Computed values

Within GGA-PBEsol, LaYCu2S4 [No. 164] is found to have an elastic constant C44 of -1.45 GPa.

Within r2SCAN shifted to the HSE06 gap, NaDyP2S6 [No. 2] is found to have a refractive index at 589 nm (at 48° from b) of 2.28, a refractive index at 589 nm (at 38° from a) of 2.37 and a refractive index at 589 nm (at 37° from c) of 2.51.